Task: estimate the PET-OMat-S (machine-learned potential) result for NbGa [Cmcm].
Answer: shear modulus (Hill average) 67.58 GPa, Young's modulus (Hill average) 175.8 GPa, Poisson's ratio (Hill average) 0.301, longitudinal speed of sound in a polycrystal 5.440 km/s, transverse speed of sound in a polycrystal 2.902 km/s and elastic Debye temperature 376.7 K

Q: What does MACE-MPA-0 (machine-learned potential) give for the Cd-Ti-Ga compound CdTiGa2 [P4/mmm]?
A: The shear modulus (Hill average) is 49.69 GPa, the Young's modulus (Hill average) is 127.3 GPa, the elastic constant C11 is 151.0 GPa, the elastic constant C12 is 62.37 GPa, the elastic constant C13 is 72.21 GPa and the elastic constant C33 is 156.8 GPa.

Task: estimate the MACE-MPA-0+D3(BJ) (machine-learned potential) result for MgGeSb2O8 [C2/m].
Answer: shear modulus (Hill average) 36.26 GPa, Young's modulus (Hill average) 93.71 GPa, Poisson's ratio (Hill average) 0.292, longitudinal speed of sound in a polycrystal 4.859 km/s, transverse speed of sound in a polycrystal 2.632 km/s and elastic Debye temperature 377.9 K

Q: What does HSE12s give for rubidium thallium bromide (Rb4TlBr5) [I4]?
A: The shear modulus (Hill average) is 6.84 GPa, the Young's modulus (Hill average) is 17.59 GPa, the elastic constant C11 is 28.37 GPa, the elastic constant C12 is 8.15 GPa, the elastic constant C13 is 4.80 GPa and the elastic constant C33 is 31.36 GPa.

Q: What does EAM (force field) give for the Ta-Mo-Co compound TaMoCo [I4mm] (remark: doubtful: it relaxed to a cell whose proportions differ from the given one's by over 8%)?
A: The shear modulus (Hill average) is 62.80 GPa, the Young's modulus (Hill average) is 167.8 GPa and the Poisson's ratio (Hill average) is 0.336.

Q: What does SevenNet-0 (machine-learned potential) give for the Ta-Cu compound Ta3Cu2 [I4/mmm]?
A: The shear modulus (Hill average) is 24.16 GPa, the Young's modulus (Hill average) is 69.67 GPa, the elastic constant C11 is 211.8 GPa, the elastic constant C12 is 193.2 GPa, the elastic constant C13 is 192.2 GPa and the elastic constant C33 is 228.7 GPa.

Q: What does PET-OMat-S (machine-learned potential) give for the Sr-Mn-Al-In compound SrMnAlIn2 [P4/mmm] (remark: not the ground state)?
A: The shear modulus (Hill average) is 28.79 GPa, the Young's modulus (Hill average) is 73.19 GPa, the elastic constant C11 is 163.5 GPa, the elastic constant C12 is -4.36 GPa, the elastic constant C13 is 1.10 GPa and the elastic constant C33 is 157.3 GPa.

In the lab, Cu2GeSe3 (Imm2) shows a transverse speed of sound of 2.41 km/s (298 K, ultrasonic). In the lab, Cu2GeSe3 (high-temperature cubic, F-43m) shows a longitudinal speed of sound of 4.02 km/s (polycrystal, ultrasonic). In the lab, Cu2GeSe3 (tetragonal) shows a Debye temperature of 168 K (300 K).
Task: estimate the SevenNet-0 (machine-learned potential) result for Cu2GeSe3 [Cmc21].
Answer: shear modulus (Hill average) 15.34 GPa, Young's modulus (Hill average) 42.30 GPa, Poisson's ratio (Hill average) 0.379, longitudinal speed of sound in a polycrystal 3.804 km/s, transverse speed of sound in a polycrystal 1.682 km/s and elastic Debye temperature 200.8 K

Q: What does DFT (PBEsol) give for SrNiGeN [P4/nmm]?
A: The shear modulus (Hill average) is 50.06 GPa, the Young's modulus (Hill average) is 129.6 GPa, the elastic constant C11 is 157.5 GPa, the elastic constant C12 is 75.59 GPa, the elastic constant C13 is 70.03 GPa and the elastic constant C33 is 202.1 GPa.

Q: What does SevenNet-l3i5 (machine-learned potential) give for Pt4Se3S [Pm-3m]?
A: The shear modulus (Hill average) is 33.10 GPa, the Young's modulus (Hill average) is 91.95 GPa, the highest zone-centre vibration of the computed cell is 148.9 cm⁻¹, the Poisson's ratio (Hill average) is 0.389, the longitudinal speed of sound in a polycrystal is 3.892 km/s and the transverse speed of sound in a polycrystal is 1.660 km/s.